Na2HgSnSe4 (space group I-4) | N12 (remark: doubtful: it includes the strain energy of another functional's geometry) | ΔH<sub>f</sub>: -0.58 eV per atom
Al1 Li3 N2 (space group Ia-3), temp. 300 K | DFT (r2SCAN) | phonon frequency at 50% of cumulative κ<sub>lat</sub> (grain size 100 nm): 145 cm^-1 | phonon frequency at 90% of cumulative κ<sub>lat</sub> (grain size 100 nm): 361 cm^-1
Nb2 O9 Sr4 (space group C2/c) | hybrid DFT (HSE06) | theoretical bandgap energy: 4.53 eV
In8 Sr3 (space group Immm) | DFT (r2SCAN) | unscreened Drude plasma energy: 3.79 eV | lowest principal unscreened plasma frequency: 1.68 eV | energy of the lowest-lying plasmon: 10.62 eV | −Re(ε)/Im(ε) at a wavelength of 633 nm: 0.13 | α<sub>s</sub> (opaque sample): 42 % | visible transmittance T<sub>vis</sub> at a film thickness of 10 nm: 21 %
Cl2 Cr1 F1 (space group Immm), +2% equibiaxial strain in (001) | r²SCAN+rVV10 | mean atomic volume: 19.0 Å³ per atom
Mn1 P1 S3 (space group C2/m) | PBE+U (remark: in its own antiferromagnetic order) | magnetic moment: 0.00 μB/atom
Mg5Zn24 (space group I-43m) | DFT (r2SCAN) | bare plasma frequency ω<sub>pl</sub>: 5.43 eV | root-mean-square Fermi velocity: 7.88 ×10⁵ m/s | figure of merit ρ<sub>0λ</sub>: 14.3 ×10⁻¹⁶ Ω m²
Ag1 Al1 Se1 Te1 (space group Cc), free carriers (electrons) | r²SCAN + spin-orbit coupling | thermoelectric power at 900 K and a carrier density of 1e+18 cm⁻³: -401 μV/K | thermoelectric power at 900 K and a carrier density of 1e+19 cm⁻³: -212 μV/K | thermoelectric power at 900 K and a carrier density of 1e+20 cm⁻³: -80 μV/K